Calculated properties

At the r²SCAN level, monoclinic K2B2S7 (#15) shows a u_rms(K) along a at 298 K of 0.182 Å, an RMS atomic displacement (K, b axis, 298 K) of 0.167 Å, an rms displacement of K along c at 298 K of 0.166 Å, a u_rms(B) along a at 298 K of 0.134 Å, an RMS atomic displacement (B, b axis, 298 K) of 0.133 Å and an rms displacement of B along c at 298 K of 0.137 Å.